{"compound": "CuPt₂Co", "space_group": "P4/mmm, no. 123", "method": "SevenNet-0 (machine-learned potential)", "unit cell volume [Å³]": 55.32, "number of atoms in the cell": 4}
{"compound": "SnPbTl₂I₆", "space_group": "P4/mmm, no. 123", "method": "r²SCAN+rVV10", "unit cell volume (Z = 1) [Å³]": 468.3}
{"compound": "strontium orthoplumbate", "space_group": "Pbam, no. 55", "method": "RPBE", "unit cell volume [Å³]": 238.1, "number of atoms in the cell": 14, "volume per atom [Å³]": 17.01}
{"compound": "Al₂RhFe", "space_group": "P4/mmm, no. 123", "method": "SCAN+rVV10", "remark": "doubtful", "unit cell volume [Å³]": 50.08, "number of atoms in the cell": 4}
{"compound": "Sr2IrCd", "space_group": "Cm", "method": "HISS", "unit cell volume [Å³]": 290.4, "number of atoms in the cell": 8}
{"compound": "Ga₁₀Mn₂HfSr", "space_group": "Pmmm, no. 47", "method": "MACE-MPA-0 (machine-learned potential)", "unit cell volume (Z = 1) [Å³]": 255.5}
{"compound": "VTaN₂", "space_group": "P4/mmm, no. 123", "method": "DFT (PBEsol)", "unit cell volume [Å³]": 38.47, "number of formula units Z": 1, "volume per atom [Å³]": 9.618}
{"compound": "CaAu2SiSe4", "space_group": "I222", "method": "SOGGA", "unit cell volume (16 atoms) [Å³]": 386.3}